Mg1 Pb4 S5 (I4, no. 79) / HSE06 / m$_{e}$*: 0.25 m_0